Calculated properties

tetragonal MnFeGe2 [P4/mmm, no. 123], -2.25% biaxial (100) strain at constant perpendicular cell length
functional: PBEsol+DMFT
electronic heat capacity coefficient γ: 13.380 mJ/(mol K²)